| Compound | Symmetry | Method | Remark | Result |
|---|---|---|---|---|
| alpha-tungsten trioxide | P4/nmm | SevenNet-0 (machine-learned potential) | - | unit-cell volume (8 atoms) 115.6 Å³ |
| Cu2 F9 Ti1 Tl1 | Cmm2 | r²SCAN | - | unit-cell volume 383.5 Å³; number of formula units Z 2 |
| Ba2SrIn2As4 | C2/m | PBE0 | - | unit-cell volume (18 atoms) 545.0 Å³; volume per atom 30.28 Å³ |
| Au1 Ni1 Zn2 | Fm-3m | PW91 | - | unit-cell volume (Z = 4) 227.2 Å³ |
| Cr1 Cu3 O6 | R-3 | r²SCAN | - | unit-cell volume (hexagonal axes) 575.4 Å³; number of atoms in the cell 60 |
| B1 Ca2 N5 | C2/m | r2SCAN+rVV10 | - | unit-cell volume 240.5 Å³; number of formula units Z 2 |
| Se8 Si1 V4 | F-43m | PET-OMat-S (machine-learned potential) | - | unit-cell volume (Z = 4) 1046 Å³ |
| cesium lead bromide | R-3c | PET-MAD-S 1.6 (machine-learned potential) | - | unit-cell volume (hexagonal axes, Z = 6) 1227 Å³ |
| Bi1 In2 S4 Sb1 | P2/m | r²SCAN | - | unit-cell volume 202.7 Å³; number of formula units Z 1; volume per atom 25.34 Å³ |
| In4 S3 Se1 | Cm | rev-vdW-DF2 | - | unit-cell volume 442.3 Å³; number of formula units Z 2 |
| AcBN2 | R-3c | r2SCAN+rVV10 | - | unit-cell volume (hexagonal axes) 1016 Å³; number of atoms in the cell 72; volume per atom 14.11 Å³ |
| SbGaCl6 | R-3 | GGA-PBEsol | - | unit-cell volume (hexagonal axes) 576.5 Å³; number of atoms in the cell 24 |
| Ca1 Cl4 Sr1 | P4/mmm | r²SCAN | - | unit-cell volume 160.7 Å³; number of formula units Z 1 |
| Ag1 Au1 Pd2 | R3m | r²SCAN | - | unit-cell volume (hexagonal axes) 193.2 Å³; number of atoms in the cell 12 |
| Ag1 Br6 Cr1 Cs2 | Fm-3m | r2SCAN+rVV10 | - | unit-cell volume 1216 Å³; number of atoms in the cell 40 |
| Ag2 N2 Ti1 | P-3m1 | GGA-PBEsol | - | unit-cell volume 60.64 Å³; number of formula units Z 1 |
| Al2 Ga1 P2 Sb1 | Imm2 | PET-OMAD-S (machine-learned potential) | - | unit-cell volume (Z = 2) 274.6 Å³ |
| As2 O9 Zn4 | P2_1/c | r²SCAN | - | unit-cell volume (60 atoms) 716.4 Å³ |
| zirconium molybdate | P-3m1 | HSE06+D3 | doubtful: two programs disagree under rVV10 | unit-cell volume 180.7 Å³; number of formula units Z 1 |
| ordered Al0.5Ga0.5As | Cm | LDA | - | unit-cell volume 534.6 Å³; number of atoms in the cell 24 |
| F2 O2 Os1 Rb1 | P4/mmm | r2SCAN+rVV10 | - | unit-cell volume (Z = 1) 90.30 Å³; volume per atom 15.05 Å³ |
| Ba1 O8 Ti1 V2 | C2/m | SevenNet-l3i5+D3(BJ) (machine-learned potential) | - | unit-cell volume 373.9 Å³; number of atoms in the cell 24; volume per atom 15.58 Å³ |
| S2 Ti1 V1 | P6_3/mmc | r²SCAN | - | unit-cell volume (8 atoms) 121.0 Å³ |
| A15 trivanadium silicide | Pm-3n | r²SCAN | - | unit-cell volume 102.4 Å³; number of formula units Z 2 |